Computed values

At the DFT-r2SCAN level, Hf4Rh3Zn in I4/mmm shows a volume of 18 Å³/atom.